First-principles data

Within DFT (r2SCAN), anosovite-type Ta<sub>3</sub>N<sub>5</sub> ((010)-plane biaxial strain: +2.25%, cell clamped out of plane) is found to have an average nearest-neighbor distance of 2.019 Å, a smallest first-neighbour distance of nitrogen of 1.958 Å and a maximum first-shell N–neighbour separation r<sub>max</sub> of 2.282 Å.